First-principles data

compound, symmetry, case, method, result, expt.
CuAu-ordered Ga0.5Al0.5As, -, "temperature: 300, grain: 20", Boltzmann equation in r²SCAN, "average κL at 300 K (BTE, r2SCAN) 42.99 W/(m·K); κ_lat along the lowest-conductivity axis (T = 300 K, BTE, r²SCAN) 38.72 W/(m·K); max/min LTC anisotropy at 300 K (DFT-r2SCAN + BTE) 1.17; mean relative phonon linewidth at 300 K (BTE, r2SCAN) 0.33 %; ratio of coherence conductivity κc to total lattice thermal conductivity κL at 300 K (BTE with the r2SCAN functional) 0.07 %; r²SCAN κl,avg at T = 300 K and grain size d = 20 nm 6.3 W/(m·K)", "Ga0.5Al0.5As (alloy, F-43m): thermal conductivity 11 W/(m K) (alloy)"
Sb3Se2, C2/m, temperature: 300, Boltzmann equation in r²SCAN+rVV10, "average κL at 300 K (BTE, r2SCAN) 1.13 W/(m·K); κ_lat along the lowest-conductivity axis (T = 300 K, BTE, r²SCAN) 0.50 W/(m·K); κL,max/κL,min (r2SCAN+vdW, 300 K) 4.5; mean relative phonon linewidth at 300 K (dispersion-corrected r2SCAN) 4.8 %; ratio of coherence conductivity κc to total lattice thermal conductivity κL at 300 K (BTE with the r2SCAN functional) 10.84 %", -
cubic Be3Zn4Si3O13, P-43n, temperature: 300, Boltzmann equation in r²SCAN, "average κL at 300 K (BTE, r2SCAN) 18.77 W/(m·K); κ_lat along the lowest-conductivity axis (T = 300 K, BTE, r²SCAN) 18.77 W/(m·K); max/min LTC anisotropy at 300 K (DFT-r2SCAN + BTE) 1.00; mean relative phonon linewidth at 300 K (BTE, r2SCAN) 1.10 %; ratio of coherence conductivity κc to total lattice thermal conductivity κL at 300 K (BTE with the r2SCAN functional) 3.00 %", -
rhombohedral Sn13Te10S3, R3, temperature: 300, Boltzmann equation in r²SCAN+rVV10, "average κL at 300 K (BTE, r2SCAN) 0.71 W/(m·K); κ_lat along the lowest-conductivity axis (T = 300 K, BTE, r²SCAN) 0.59 W/(m·K); max/min LTC anisotropy at 300 K (DFT-r2SCAN + BTE) 1.31; mean relative phonon linewidth at 300 K (BTE, r2SCAN) 8.00 %; ratio of coherence conductivity κc to total lattice thermal conductivity κL at 300 K (BTE with the r2SCAN functional) 51.69 %", -
trigonal hafnium diselenide, P-3m1, temperature: 300, Boltzmann equation in r²SCAN+rVV10, "average κL at 300 K (BTE, r2SCAN) 8.35 W/(m·K); κ_lat along the lowest-conductivity axis (T = 300 K, BTE, r²SCAN) 2.21 W/(m·K); max/min LTC anisotropy at 300 K (DFT-r2SCAN + BTE) 5.15; mean relative phonon linewidth at 300 K (BTE, r2SCAN) 2.76 %; ratio of coherence conductivity κc to total lattice thermal conductivity κL at 300 K (BTE with the r2SCAN functional) 0.84 %", -